Calculations on phenakite-type Be2GeO4 (temperature: 300) with r2SCAN yield a largest principal value of the r2SCAN BTE lattice thermal conductivity tensor at 300 K of 42.64 W m⁻¹ K⁻¹, an isotopically pure average lattice thermal conductivity at 300 K (r2SCAN, BTE) of 34.32 W m⁻¹ K⁻¹, a four-phonon contribution to the total scattering rate of heat-carrying phonons at 300 K (BTE, r2SCAN) of 2.9 %, a mean free path above which phonons carry half of the heat at 300 K (Boltzmann transport, r²SCAN) of 237.5 nm, a phononic thermal conductivity κph parallel to the crystallographic a axis at 300 K from the BTE at the r2SCAN level of 27.54 W m⁻¹ K⁻¹ and a b-axis κl at T = 300 K obtained by solving the BTE with the r²SCAN functional of 27.54 W m⁻¹ K⁻¹.